First-principles data

[r2SCAN+rVV10] amorphous 69.5HfO2-22Al2O3-8.5ZrO2 (mol%) (remark: a learned potential made the glass): material density = 7.283 g/cm3, Young's modulus = 149.774 GPa, average cation coordination number = 5.810, mean bond length ⟨d⟩ = 2.025 Å, per-atom formation energy = -3.549 eV/atom